Computed values

1. Ac6CrGe2S14 (P1, no. 1): r2SCAN+rVV10 Bader partial charge averaged over Cr sites 1.18 e, Bader partial charge averaged over Ac sites 2.10 e, Bader partial charge averaged over Ge sites 1.44 e, Bader partial charge averaged over S sites -1.19 e
2. TlCrO3 (Pnma): r2SCAN+U Bader partial charge averaged over Tl sites 1.61 e, Bader partial charge averaged over Cr sites 1.89 e, Bader partial charge averaged over O sites -1.17 e
3. Al2PuAmO6 (I-42m): r2SCAN+U Bader partial charge averaged over Al sites 2.60 e, Bader partial charge averaged over Pu sites 2.14 e, Bader partial charge averaged over Am sites 2.05 e, Bader partial charge averaged over O sites -1.56 e
4. Y4ScS4 (I4/m, no. 87): r2SCAN Bader partial charge averaged over Y sites 1.49 e, Bader partial charge averaged over Sc sites 1.16 e, Bader partial charge averaged over S sites -1.78 e
5. Cs2PbIBrCl2 (I4mm, no. 107): r2SCAN+rVV10 Bader partial charge averaged over Cs sites 0.86 e, Bader partial charge averaged over Pb sites 1.23 e, Bader partial charge averaged over I sites -0.72 e, Bader partial charge averaged over Br sites -0.75 e, Bader partial charge averaged over Cl sites -0.74 e
6. Na3PaSn2Se6 (C2/m, no. 12): r2SCAN+rVV10 Bader partial charge averaged over Na sites 0.86 e, Bader partial charge averaged over Pa sites 2.14 e, Bader partial charge averaged over Sn sites 0.98 e, Bader partial charge averaged over Se sites -1.11 e
7. MgPdCuAu (Pmmm, no. 47): r2SCAN Bader partial charge averaged over Mg sites 1.62 e, Bader partial charge averaged over Pd sites -0.69 e, Bader partial charge averaged over Cu sites 0.02 e, Bader partial charge averaged over Au sites -0.95 e
8. thortveitite-type manganese pyroarsenate: r2SCAN+U Bader partial charge averaged over Mn sites 1.61 e, Bader partial charge averaged over As sites 2.89 e, Bader partial charge averaged over O sites -1.29 e
9. Sr2Au5Ga4 (Fmmm): r2SCAN Bader partial charge averaged over Sr sites 1.47 e, Bader partial charge averaged over Au sites -0.88 e, Bader partial charge averaged over Ga sites 0.36 e
10. RbCdIn2Cl5 (I4/mcm, no. 140): r2SCAN+rVV10 Bader partial charge averaged over Rb sites 0.87 e, Bader partial charge averaged over Cd sites 1.13 e, Bader partial charge averaged over In sites 0.80 e, Bader partial charge averaged over Cl sites -0.72 e
11. MgNiRhSn (F-43m, no. 216): r2SCAN Bader partial charge averaged over Mg sites 1.61 e, Bader partial charge averaged over Ni sites -0.53 e, Bader partial charge averaged over Rh sites -1.31 e, Bader partial charge averaged over Sn sites 0.23 e
12. Cs2Na2ZrTe4 (C222, no. 21): r2SCAN+rVV10 Bader partial charge averaged over Cs sites 0.81 e, Bader partial charge averaged over Na sites 0.82 e, Bader partial charge averaged over Zr sites 1.68 e, Bader partial charge averaged over Te sites -1.23 e